When ScLa₂Ga₃ intermetallic in P4/mmm is calculated with AM05, the unit cell volume (6 atoms) is 139.3 Å³.

We ran r2SCAN+rVV10 on ZrRuIrIn intermetallic in F4̄3m and found that its cell volume V (16 atoms) is 267.7 Å³.